Within HSEsol, CuHg2AlS4 (space group I-4, no. 82) is found to have an E_f of -0.63 eV per atom. TiIrBi (space group F-43m, no. 216) was studied in PET-OMAD-S (machine-learned potential), where its E_f equals -0.42 eV per atom. CdGe2O2Br2 (space group C2/m, no. 12) was studied in DFT (LDA), where its E_f equals -1.17 eV per atom. Within mBEEF, Ta2W3 (space group I4/mmm) is found to have an E_f of -0.12 eV per atom. Experimentally, CeO2 (Fm-3m) has a formation enthalpy of -1088.7 kJ/mol, or -3.7612 eV/atom (298 K). Within SevenNet-0 (machine-learned potential), cubic cerium dioxide is found to have an E_f of -3.50 eV per atom. C6H4N2O5 (space group P212121) was studied in r²SCAN+rVV10, where its E_f equals -0.30 eV per atom. Within DFT-r2SCAN, TiNbRu3Ag (space group Amm2) is found to have an E_f of -0.20 eV per atom. Within DFT-r2SCAN, Y2TaC2 (space group C2/c) is found to have an E_f of -0.57 eV per atom.